1. Sr3B6O11F2 (#4), Si_B, crystallographic site 2a located at 0.1, 0.86, 0.94: r2SCAN with HSE06 band edges charge-state transition level (+/-) referenced to the VBM 5.08 eV, charge-state transition level (+/-) under the CBM 2.16 eV
2. K3(SeO4)F (#140), O_i: DD-RSH-CAM charge-state transition level (2+/+) referenced to the VBM 1.21 eV, charge-state transition level (2+/+) under the CBM 8.39 eV, charge-state transition level (+/0) referenced to the VBM 3.54 eV, charge-state transition level (+/0) under the CBM 6.05 eV, charge-state transition level (0/-) referenced to the VBM 6.32 eV, charge-state transition level (0/-) under the CBM 3.28 eV
3. Pb4ZrTi3O12 (I4mm), N on O's site, site 8d at 0.25 0 0.82: DD-RSH-CAM (remark: further charges may be stable) charge-state transition level (+/-) referenced to the VBM 1.14 eV, charge-state transition level (+/-) under the CBM 2.76 eV
4. cubic Y2O3 (#206), (V_O–F_O) defect complex: PBE0 (remark: at or just beyond a band edge in HSE06) charge-state transition level (2-/3-) referenced to the VBM 6.17 eV, charge-state transition level (2-/3-) under the CBM 0.21 eV
5. AgIn5Se8 (#111), In_i: HSE06 (remark: further charges may be stable) charge-state transition level (3+/2+) referenced to the VBM 1.04 eV, charge-state transition level (3+/2+) under the CBM 0.14 eV, charge-state transition level (2+/+) referenced to the VBM 1.12 eV, charge-state transition level (2+/+) under the CBM 0.06 eV, charge-state transition level (+/0) referenced to the VBM 1.17 eV, charge-state transition level (+/0) under the CBM 0.02 eV
6. Mg5CdO6 (C2/m), Co on Mg's site, site 2a at 0 0 0: HSE06 charge-state transition level (2+/+) referenced to the VBM 0.15 eV, charge-state transition level (2+/+) under the CBM 4.40 eV, charge-state transition level (+/0) referenced to the VBM 1.12 eV, charge-state transition level (+/0) under the CBM 3.43 eV, charge-state transition level (0/-) referenced to the VBM 4.44 eV, charge-state transition level (0/-) under the CBM 0.11 eV
7. MgCd3Te4 (#215), H_i: r2SCAN+rVV10 with HSE06 band edges charge-state transition level (+/-) referenced to the VBM 1.15 eV, charge-state transition level (+/-) under the CBM 0.85 eV
8. cerussite (PbCO3), La_Pb: HSE06 charge-state transition level (+/-) referenced to the VBM 3.96 eV, charge-state transition level (+/-) under the CBM 0.66 eV